DFT results

crystal & method & linear coefficient of the valence edge's spin splitting in r2SCAN [eV Å] & valley splitting of the valence edge in r2SCAN [meV] \\
\hline
defect chalcopyrite Hg$_{2}$GeSe$_{4}$ & r2SCAN with spin-orbit coupling & 0.04 & 0.000 \\